When Ca2Ga5Pt3 (space group Ibam) is calculated with DFT (r2SCAN), the plasma frequency is 3.03 eV, the rms Fermi velocity is 4.62 ×10⁵ m/s, the resistivity times mean free path is 26.7 ×10⁻¹⁶ Ω m², the lowest plasma frequency is 2.40 eV, the highest plasma frequency is 3.55 eV and the resistivity times mean free path along best axis is 20.5 ×10⁻¹⁶ Ω m².

We ran DFT (r2SCAN) on LaP2Pd2 (space group P4/nmm) and found that its volume is 18.0 Å³ per atom.